{"formula": "NaBaAgSnTe4", "sg": "I-4", "xc": "PET-OMAD-S (machine-learned potential)", "remark": "doubtful: the cell is unstable against strain in DFT", "shear modulus (VRH average) [GPa]": 6.63, "polycrystalline Young's modulus (Hill) [GPa]": 18.30, "C11 [GPa]": 47.19, "C12 [GPa]": 26.81, "C13 [GPa]": 15.86, "C33 [GPa]": 28.87}
{"formula": "MgAl2GeN4", "sg": "I-42m", "xc": "WC", "calculated smallest valence-to-conduction band gap at the same k-point [eV]": 3.322}
{"formula": "AgZr2Au3", "sg": "P4/mmm", "xc": "PET-OMAD-S (machine-learned potential)", "V/N [A^3/atom]": 18.5}
{"formula": "K2WBr6", "sg": "I4/m", "xc": "r2SCAN+U+rVV10", "absolute value of the spin moment μS at the W site (SOC included) [μ_B]": 1.36}
{"formula": "Zn4Al3GaP4O4", "sg": "P1", "xc": "PBEsol", "remark": "doubtful", "average ε∞": 7.769, "mean long-wavelength refractive index": 2.787}
{"formula": "MnNi6Cu5", "sg": "P2/m", "xc": "r²SCAN", "Mn 3d contribution to N(EF) in states per eV per Mn atom": 0.29, "Ni 3d contribution to N(EF) in states per eV per Ni atom": 1.04, "Cu 3d contribution to N(EF) in states per eV per Cu atom": 0.25}
{"formula": "Ta2Fe", "sg": "P-3m1", "xc": "r²SCAN", "minimum Ta–Fe interatomic distance [Å]": 2.69, "NN Ta–Ta separation [Å]": 2.72}
{"formula": "K2ReN3", "sg": "Cmcm", "xc": "r²SCAN", "ΔHf [eV/atom]": -0.44}
{"formula": "Sr3Cu2Cd2As4", "sg": "P-3m1", "xc": "r2SCAN shifted to the HSE06 gap", "calculated energy difference ΔE (absorption onset minus band gap) [eV]": 0.06, "optical absorption edge at 10 μm⁻¹ (direct transitions only) [eV]": 2.33, "direct contribution to the absorption coefficient at 589 nm [per μm]": 8.0, "ideal solar cell efficiency for a 0.5 μm thick absorber with direct absorption only [%]": 24.2}
{"formula": "Mo4CoPt2Ni", "sg": "Amm2", "xc": "MACE-MPA-0 (machine-learned potential)", "bulk modulus [GPa]": 249}
{"formula": "ZnBe2S3", "sg": "Fdd2", "xc": "Boltzmann equation in r2SCAN", "average frequency-normalised phonon broadening at 300 K at the r2SCAN level [%]": 0.6, "r2SCAN BTE lattice thermal conductivity at 300 K, averaged over x, y and z [W m⁻¹ K⁻¹]": 19.83}
{"formula": "LiMgPtBi", "sg": "F-43m", "xc": "MACE-MPA-0 (machine-learned potential)", "V/N [A^3/atom]": 19.0}